Calculated properties

r2SCAN+rVV10 shifted to the HSE06 gap run on beta-In(IO₃)₃ finished: n(0) = 2.03, clamped-ion dielectric permittivity ε(∞) = 4.11, n(589 nm) = 2.08, optical birefringence (λ → ∞) = 0.075, birefringence (λ = 589 nm) = 0.086, V_d = 27
r2SCAN+U run on MnV₄O₁₂ (P1) finished: elastic modulus c45 = -0.2 GPa, elastic modulus c46 = -2.8 GPa, elastic modulus c56 = -15.3 GPa